Computed values

FrPtO2 in No. 63 was studied in HSE06, where its calculated energy band gap equals 0.00 eV.
LiBH3 in No. 12 was studied in HSE06, where its calculated energy band gap equals 6.23 eV.
ScAlN2 in No. 123 (at 6 GPa) was studied in HSE06, where its calculated energy band gap equals 1.77 eV.
Within r²SCAN, La2RuPdN in No. 123 is found to have a calculated energy band gap of 0.00 eV.
Rb2LiYI6 in No. 225 (on the lattice of Cs2LiYI6) was studied in GGA-PBEsol, where its calculated energy band gap equals 2.91 eV.
Within GGA-PBEsol, Ca3AlGa2Si2NbO14 in No. 5 (+1% uniaxial strain along [100], other dimensions held) is found to have a calculated energy band gap of 3.76 eV.
Within sX-LDA, Sr5S4Se in C2/m is found to have a calculated energy band gap of 2.74 eV.
Within MN12-SX, TaMoC2 in No. 187 (+6.75% shear strain between [0001] and [11-20]) is found to have a calculated energy band gap of 0.00 eV.
SrCa4Au2 in No. 11 was studied in LDA, where its calculated energy band gap equals 0.00 eV.
Within HSE06, BaAg2SiTe3Se in P1 is found to have a calculated energy band gap of 0.52 eV.
Hf2Ni2GaBi in No. 122 was studied in HSE06, where its calculated energy band gap equals 0.43 eV.
Within HSE06, HfV2Se6 in No. 12 is found to have a calculated energy band gap of 0.00 eV.
Zn6Hg2S6TeSe in No. 44 (-1.6% biaxial strain in the (001) plane) was studied in GGA-PBEsol, where its calculated energy band gap equals 0.55 eV.
Within HSE06, MgZr(SO4)3 in No. 148 is found to have a calculated energy band gap of 6.09 eV.
Within PBEsol+DMFT, La4CuO7 in No. 12 (+0.8% uniaxial strain along [100]) is found to have a calculated energy band gap of 0.00 eV.
Mg2AlAsN4 in No. 31 was studied in HSE06, where its calculated energy band gap equals 4.04 eV.
Li4Sr4Sb3As in No. 26 was studied in HSE06, where its calculated energy band gap equals 1.35 eV.
Mg2PdAu6 in No. 12 was studied in r²SCAN, where its calculated energy band gap equals 0.00 eV.
Within HSE06, AgCuAl2Te4 in No. 121 is found to have a calculated energy band gap of 1.50 eV.
Within WC, CaSiO3 in Imma is found to have a calculated energy band gap of 4.19 eV.
Within HSE06, AlSiSe in R-3m is found to have a calculated energy band gap of 1.68 eV.
CrTa4Te4 in Pbam was studied in HSE06, where its calculated energy band gap equals 0.00 eV.
Within HISS, the (10-10) surface of Ba2Ag3In6 in P-62m (14.9 Å film) is found to have a calculated energy band gap of 0.00 eV.
Within HSE06, Li2Cu4TiWTe8 in No. 119 is found to have a calculated energy band gap of 1.09 eV.
Within GGA-PBEsol, Eu2O2Se in P-3m1 (+1.5% uniaxial strain along [11-20]) is found to have a calculated energy band gap of 0.00 eV.
tin disulfide (SnS2) in No. 227 was studied in TPSSh, where its calculated energy band gap equals 1.96 eV. In the lab, SnS2 (P-3m1) shows a band gap of 2.31 eV.
Within HSE06, C7H19IN2 in P21 is found to have a calculated energy band gap of 5.87 eV.
Within an optimally tuned hybrid with spin-orbit coupling, Cs3Cu3Sb2O8 in No. 166 is found to have a calculated energy band gap of 3.98 eV.
Within HSE06+D3(BJ), HfZrSe2Te2 in No. 164 (+0.5% biaxial strain in the (0001) plane) is found to have a calculated energy band gap of 0.00 eV.
SnGe2N4 in Imma (+1% biaxial strain in the (010) plane) was studied in GGA-PBEsol, where its calculated energy band gap equals 0.68 eV.
Within HSE06, Ca3ZnO4 in Cmmm is found to have a calculated energy band gap of 4.67 eV.
Ca3In3Si2TaO14 in No. 150 (on the lattice of Ca3Ga3Si2TaO14) was studied in HSE06, where its calculated energy band gap equals 5.06 eV.